Computed values

At the DFT (r2SCAN) level, La2Fe3Co (R-3m) shows a field gradient Vzz (La) of -2.30 ×10²¹ V/m², a field gradient's asymmetry (La) of 0.00, a quadrupole coupling size (La) of 11.5 MHz, a highest NQR line (La) of 2.46 MHz, a field gradient Vzz (Co) of -1.00 ×10²¹ V/m² and a field gradient's asymmetry (Co) of 0.00.